Within r2SCAN0+SOC, gamma-WO3 (+2% uniaxial strain along [010]) (remark: doubtful: the cells may differ in a second way, such as a distortion that only some of them made, so their differences needn't come from the stated change) is found to have a theoretical band gap Eg of 4.0 eV. Measurements on unstrained WO3 (P21/c) find a band gap of 2.7 eV.
Within r2SCAN+rVV10, C30H18O6 in P-1, #2 is found to have a modulus of rigidity of 5.0 GPa, a tensile modulus of 13.1 GPa, a Poisson coefficient of 0.32, a ρ_calc of 1.51 g cm⁻³, a bulk modulus of 11.5 GPa and a universal anisotropy factor AU of 2.5.